DFT results

* Br2 Cd1 O2 Pb1 Sr1 (Cm, no. 8): r2SCAN meta-GGA rigidity modulus 18.3 GPa, elastic modulus (E) 47.7 GPa, ν 0.30, theoretical density 6.11 g cm⁻³, bulk modulus 38.6 GPa, AU 0.33